Crystal	Symmetry	Theory	Remark	Result
Fe5 O7	Cm	r2SCAN+U	-	volume of the conventional unit cell 234.7 Å³; number of atoms in the cell 24; volume per atom 9.780 Å³
Ga2 S4 Sr1	I422	hybrid DFT (HSE06)	doubtful: two programs disagree under PBEsol	unit cell volume (Z = 2) 335.4 Å³
B4 N3 P1	P-6m2	GFN1-xTB (tight binding)	doubtful: it relaxed to a cell whose proportions differ from the given one's by over 8%	unit cell volume 83.99 Å³; number of formula units Z 1
B2 Cs4 Li1 Na1 P4	Cm	DFT (LDA)	-	cell volume V 667.1 Å³; number of formula units Z 2
CrVO4-type TiPO$_{4}$	-	DFT (r2SCAN)	-	volume of the unit cell (24 atoms) 267.6 Å³
Au1 Ru2 Sc3	P4/mmm	DFT (r2SCAN)	-	volume of the conventional unit cell (6 atoms) 103.3 Å³
cubic perovskite PbHfO$_{3}$	-	TPSS	-	unit-cell volume (5 atoms) 70.71 Å³
Y2TeS2	Immm	r2SCAN+rVV10	-	volume of the unit cell (Z = 2) 298.7 Å³
Ag5 Cl2 N1 S4	Amm2	DFT (PBEsol)	-	unit-cell volume 456.3 Å³; number of formula units Z 2
ordered In$_{0.5}$Ga$_{0.5}$As	P3m1	PET-OMat-S (machine-learned potential)	-	conventional cell volume 107.1 Å³; number of atoms in the cell 4; volume per atom 26.77 Å³
Cu1 Ni2 Sn1	Cmcm	DFT (PBE)	-	conventional cell volume (16 atoms) 215.1 Å³
Mn2CuGa	F-43m	DFT (PBEsol)	-	cell volume V 195.2 Å³; number of formula units Z 4
rock-salt LiH	-	DFT (r2SCAN)	-	cell volume 65.31 Å³; number of formula units Z 4; volume per atom 8.164 Å³
RbHg2InTe4	I222	DFT (LDA)	-	unit cell volume 559.7 Å³; number of atoms in the cell 16
Ag1 La1 Mg1 Si2	I-4m2	TPSS	-	unit cell volume 202.6 Å³; number of formula units Z 2
GeSiO4	C2221	DFT (LDA)	-	conventional cell volume 326.3 Å³; number of formula units Z 4
Al4 Ti2 Y1	I4/mmm	DFT (PBEsol)	-	unit cell volume 251.8 Å³; number of atoms in the cell 14; volume per atom 17.99 Å³
C1 Ti1 Zr1	R3m	DFT (PBEsol)	-	volume of the unit cell (hexagonal axes, Z = 3) 132.7 Å³; volume per atom 14.74 Å³
Bi8In4Nb3ReO28	P1	DFT (r2SCAN)	-	cell volume 633.2 Å³; number of atoms in the cell 44
Si3 Y4 Zn1	P4/mmm	DFT (r2SCAN)	-	unit cell volume 174.6 Å³; number of formula units Z 1; volume per atom 21.83 Å³
Al3 B4 Lu1 O12	R32	DFT (r2SCAN)	-	cell volume (hexagonal axes) 534.0 Å³; number of formula units Z 3
Hf3 Te2	I4/mmm	r2SCAN+rVV10	-	volume of the unit cell (Z = 2) 247.6 Å³
Cs1 K1 S1	R-3m	DFT (LDA)	-	unit cell volume (hexagonal axes, 18 atoms) 640.1 Å³
Ba2 Cu12 Zn5	R-3m	DFT (r2SCAN)	-	unit cell volume (hexagonal axes) 881.2 Å³; number of formula units Z 3
Au1 Nb1	P4/nmm	rev-vdW-DF2	-	unit-cell volume (4 atoms) 70.76 Å³
TaNb3	Fm-3m	PET-MAD-S 1.6 (machine-learned potential)	-	volume of the conventional unit cell 291.6 Å³; number of formula units Z 4
Ca1 Lu2 O4	Cmcm	DFT (PBEsol)	-	unit-cell volume (28 atoms) 367.9 Å³; volume per atom 13.14 Å³
Hf5 Nb1 Rh4	P4/mmm	DFT (r2SCAN)	-	unit cell volume 176.9 Å³; number of formula units Z 1; volume per atom 17.69 Å³
C1 N1 Ti1 V1	P3m1	DFT (PBEsol)	-	cell volume (4 atoms) 37.24 Å³
TaVAl6	Cmmm	DFT (PBE)	-	unit-cell volume 247.3 Å³; number of formula units Z 2
H14 N4 O8 S2	P-1	r2SCAN+rVV10	-	cell volume (Z = 1) 220.4 Å³
ordered Ta$_{0.5}$Nb$_{0.5}$Te$_{4}$	P422	SCAN	-	conventional cell volume (10 atoms) 297.0 Å³